Calculated properties

Crystal  Symmetry  Functional  Result  measured
VP2O7  C2  r²SCAN+U  density 3.35 g/cm³; energy above competing phases 16 meV/atom  -
SiCCl2F6  P21, No. 4  r²SCAN+rVV10  density 2.24 g/cm³; energy above competing phases 38 meV/atom; cohesive energy 4.30 eV/atom  -
Hg2UO4  Cmmm, No. 65  r²SCAN+rVV10  density 8.69 g/cm³; energy above competing phases 66 meV/atom; cohesive energy 4.62 eV/atom  -
Sr2Mn3O8  C2/m, No. 12  r²SCAN+U  density 4.77 g/cm³; energy above competing phases 9 meV/atom  -
HfSe3  P21/m, No. 11  r²SCAN+rVV10  density 7.30 g/cm³; energy above competing phases -14 meV/atom; cohesive energy 4.87 eV/atom  -
Ruddlesden-Popper Ba2SnO4  -  r2SCAN  density 6.60 g/cm³; energy above competing phases -30 meV/atom; cohesive energy 5.28 eV/atom  Ba2SnO4 (I4/mmm): density 6.4 g/cm³ (nanostructure, experimental, nanocrystalline powder, hydrostatic in toluene)
Y2Br3  C2/m, No. 12  rev-vdW-DF2  density 4.73 g/cm³; energy above competing phases -26 meV/atom  -
Er3Cu4Si4  Immm, No. 71  r2SCAN  density 8.06 g/cm³; energy above competing phases -6 meV/atom; states at Fermi level 0.20 per eV per atom  -
ZrV2H4  I41/a, No. 88  r2SCAN  density 5.64 g/cm³; energy above competing phases 38 meV/atom; cohesive energy 3.86 eV/atom; states at Fermi level 0.46 per eV per atom  -
HfNb3GaC3  P3m1, No. 156  r2SCAN  density 8.86 g/cm³; cohesive energy 7.13 eV/atom; states at Fermi level 0.096 per eV per atom  -
TaSe2  Pnnm, No. 58  PBE  density 8.29 g/cm³; energy above competing phases 221 meV/atom; cohesive energy 5.06 eV/atom; states at Fermi level 0.63 per eV per atom  TaSe2 (α): density 8.6 g/cm³
Hf6SiAs2  P-62m, No. 189  r2SCAN  density 12.16 g/cm³; cohesive energy 6.23 eV/atom; states at Fermi level 0.30 per eV per atom  -
MgRuSb  F-43m, No. 216  r2SCAN  density 6.90 g/cm³; energy above competing phases 201 meV/atom; cohesive energy 3.68 eV/atom; states at Fermi level 0.61 per eV per atom  -
Lu2TlPb2  P4/mbm, No. 127  r2SCAN  density 11.53 g/cm³; energy above competing phases 168 meV/atom; cohesive energy 3.52 eV/atom; states at Fermi level 0.46 per eV per atom  -
BaZnGaSn2  I4mm  r2SCAN  density 6.48 g/cm³; energy above competing phases 14 meV/atom; cohesive energy 3.03 eV/atom; states at Fermi level 0.23 per eV per atom  -
BiSI  Pnma  rev-vdW-DF2  density 5.99 g/cm³; energy above competing phases 37 meV/atom  density 6.87 g/cm³ (298 K, X-ray)